Q: What does r2SCAN meta-GGA give for monoclinic Fe1 Mn4 S5 [#12]?
A: The cell volume (40 atoms) is 721.2 Å³.

Q: What does r2SCAN meta-GGA give for monoclinic Mo1 O5 Si1 [#15]?
A: The cell volume is 350.4 Å³ and the number of atoms in the cell is 28.

Task: estimate the DFT (PBE) result for cubic Ge1 Pt1 [#216].
Answer: cell volume (Z = 4) 177.6 Å³ and volume per atom 22.19 Å³

Q: What does r2SCAN+rVV10 give for tetragonal As2 Ba1 Ni1 Ru1 [#129]?
A: The cell volume is 205.2 Å³ and the number of atoms in the cell is 10.

Task: estimate the DFT-LDA result for tetragonal Al5 Rh1 Ti1 [#123].
Answer: cell volume (7 atoms) 108.6 Å³

Task: estimate the r2SCAN meta-GGA result for LaPtAl [Pnma].
Answer: cell volume 261.2 Å³ and number of atoms in the cell 12

Task: estimate the r2SCAN+rVV10 result for SrCu [P63/mmc].
Answer: cell volume (Z = 4) 244.9 Å³ and volume per atom 30.61 Å³

Task: estimate the PET-OMAD-S (machine-learned potential) result for orthorhombic Al1 Ga3 P2 Sb2 [#35].
Answer: cell volume 385.9 Å³, number of formula units Z 2 and volume per atom 24.12 Å³

Q: What does r2SCAN meta-GGA give for orthorhombic Ag5 Au2 Na1 [#65]?
A: The cell volume is 282.9 Å³ and the number of atoms in the cell is 16.

Q: What does r2SCAN meta-GGA give for rhombohedral Co1 Na4 O8 Tl3 [#166]?
A: The cell volume (hexagonal axes, Z = 3) is 597.6 Å³.

Task: estimate the DFT-LDA result for trigonal Mg1 S3 Zn2 [#156].
Answer: cell volume 117.9 Å³ and number of atoms in the cell 6

Task: estimate the r2SCAN meta-GGA result for CaNi4Ir2 [I4/mmm].
Answer: cell volume 192.4 Å³, number of formula units Z 2 and volume per atom 13.74 Å³

Q: What does HSE06 hybrid DFT give for hexagonal Ca2 Cu1 P2 Pd1 [#187]?
A: The cell volume (Z = 1) is 116.0 Å³.

Q: What does r2SCAN meta-GGA give for rhombohedral As1 Ga5 Sb4 [#160]?
A: The cell volume (hexagonal axes) is 828.8 Å³ and the number of formula units Z is 3.

Task: estimate the MS1 result for rhombohedral Li4 Mg1 N2 [#166].
Answer: cell volume (hexagonal axes, Z = 3) 221.4 Å³

Q: What does rVV10 give for spodumene (LiAlSi₂O₆)?
A: The cell volume is 401.2 Å³, the number of formula units Z is 4 and the volume per atom is 10.03 Å³.

Q: What does r2SCAN+rVV10 give for monoclinic As1 K1 Mn4 Se3 [#12]?
A: The cell volume (36 atoms) is 845.3 Å³ and the volume per atom is 23.48 Å³.

Task: estimate the r2SCAN+rVV10 result for orthorhombic La1 S3 Sc1 [#62].
Answer: cell volume 452.2 Å³, number of formula units Z 4 and volume per atom 22.61 Å³

Q: What does r2SCAN+D3(BJ) give for hexagonal F1 Se1 Y1 [#187]?
A: The cell volume is 54.11 Å³ and the number of atoms in the cell is 3.

Task: estimate the r2SCAN meta-GGA result for monoclinic Ga1 In1 Se2 [#9].
Answer: cell volume 439.7 Å³ and number of atoms in the cell 16

Q: What does MACE-MPA-0 (machine-learned potential) give for orthorhombic Mg3 Se3 Te1 Zn1 [#25]?
A: The cell volume is 222.8 Å³ and the number of atoms in the cell is 8.

Q: What does r2SCAN meta-GGA give for orthorhombic Bi4 O12 Ti2 Zr1 [#41]?
A: The cell volume (76 atoms) is 1035 Å³.

Task: estimate the r2SCAN meta-GGA result for tetragonal Li1 Rh1 Si4 [#140].
Answer: cell volume (24 atoms) 332.2 Å³

Task: estimate the r2SCAN meta-GGA result for monoclinic Ca1 In1 O6 Sr1 Ta1 [#7].
Answer: cell volume (Z = 2) 259.4 Å³